Calculated properties

compound, symmetry, theory, density [g/cm^3], E_hull (compound itself excluded from the hull) [meV atom⁻¹], atomization energy per atom [eV atom⁻¹], Fermi-level density of states [per eV per atom]
cubic ZrTaOs₂, Pm-3m, r2SCAN meta-GGA, 16.25, 73, 7.91, 0.87